Computed values

With r2SCAN+rVV10, we obtain for La4Bi2AsN2 [C2/m, #12] a theoretical band gap of 0.00 eV.
With DFT-r2SCAN, we obtain for Mg2(AsO4)F [Cc] (remark: signs depend on the cell's orientation) a Pockels coefficient (r53) of 0.14 pm/V, a Pockels coefficient (r62) of -0.12 pm/V, a Pockels coefficient (r51) of 0.08 pm/V and a Pockels coefficient (r42) of -0.03 pm/V.
With DFT-r2SCAN, we obtain for Ta3Co2Ir9Zn4 [Cmmm, #65] a formation energy of -0.47 eV per atom.
With DFT-r2SCAN, we obtain for a neutral Bi-on-Pd antisite in SrPd4Bi2 [I4/mcm] (28-atom cell, from the pure elements) a formation energy of 1.27 eV.
With r2SCAN+rVV10, we obtain for CsRhIrSb2 [I-4m2] a mean interband ε2 from 800 to 2500 nm of 7.5.
Calculations on IrAgGa4 [Cmmm, #65] with DFT-r2SCAN yield a resistivity times mean free path along worst axis of 17.1 ×10⁻¹⁶ Ω m².
With r2SCAN with HSE06 band edges, we obtain for a chlorine-for-oxygen substitution in Au2O3 [Fdd2, #43] (site 8a at 0 0 0.06) a transition level above valence band (+1/0) of 1.67 eV and a transition level below conduction band (+1/0) of 0.84 eV.
With DFT-r2SCAN, we obtain for ScCoGe3 [Cmmm, #65] an electrons per atom (filled shells, Ge 4p) of 2.9 and a band centre from the Fermi level (filled shells, Ge 4p) of -3.75 eV.
With r2SCAN+rVV10, we obtain for CrMoSe2S2 [P-6m2, #187] (at 300 K) a lattice thermal conductivity (a) of 62 W/(m K), a lattice thermal conductivity (b) of 62 W/(m K) and a lattice thermal conductivity (c) of 1.5 W/(m K).
Calculations on a neutral oxygen monovacancy in keatite (SiO2) (site 8b at 0.14 0.21 0.15, O-rich) with DFT-r2SCAN yield a formation energy of 5.46 eV.
Calculations on the (112) surface of Ag2BeSiS4 [I-4] with DFT-r2SCAN yield a surface energy of 0.56 J/m².
With r2SCAN with HSE06 band edges, we obtain for a calcium monovacancy in cubic CaF2 an emission width at 300 K (electron capture at charge -1) of 1.04 eV.
With MACE-MPA-0 (machine-learned potential), we obtain for an arsenic-for-oxygen substitution (site 1 of 4) in Zn2SiO4-V [Imma, #74] (1 in 16) a substitution energy of 7.38 eV.
Calculations on Ca2Rh2In [C2/c] with DFT-r2SCAN yield an interband ε2 (3 eV) of 10 and an interband ε2 (5 eV) of 3.6.
Calculations on Cu2NOF5 [Cc] with DFT-HSE06 yield a theoretical least direct gap of 3.05 eV.
With DFT-HSE06, we obtain for the (110) surface of LiCa2C3H [P4/mbm] (ending in Ca over C, from the bulk band edges) a surface electron affinity of 1.17 eV.